{"compound": "CdTe₂Zn", "space_group": "No. 115", "system": "V_Cd defect, optimal growth conditions for forming the defect", "method": "r2SCAN+rVV10 with HSE06 band edges", "formation energy with Fermi level at valence band top (charge +2) [eV]": 2.03, "formation energy with Fermi level at valence band top (charge 0) [eV]": 1.86, "formation energy with Fermi level at valence band top (charge -1) [eV]": 1.96, "formation energy with Fermi level at valence band top (charge -2) [eV]": 2.54}
{"compound": "Ba4SrInAl5", "space_group": "P-6m2", "method": "r²SCAN", "states at the Fermi level per eV per atom of its element (Ba 5d)": 0.61, "states at the Fermi level per eV per atom of its element (Sr 4d)": 0.80, "states at the Fermi level per eV per atom of its element (In 5s)": 0.011, "states at the Fermi level per eV per atom of its element (In 5p)": 2.10, "states at the Fermi level per eV per atom of its element (Al 3p)": 0.45}
{"compound": "O₁₂PbSn₇", "space_group": "No. 1", "method": "HSE", "calculated band gap [eV]": 1.13}
{"compound": "SiS2-type beryllium dichloride", "system": "electron carriers", "method": "HSE06 + spin-orbit coupling", "Seebeck coefficient at 300 K (doping 1e+18 per cm³) [μV/K]": -433, "Seebeck coefficient at 300 K (doping 1e+19 per cm³) [μV/K]": -241, "Seebeck coefficient at 300 K (doping 1e+20 per cm³) [μV/K]": -90, "Seebeck coefficient at 300 K (doping 1e+21 per cm³) [μV/K]": -37}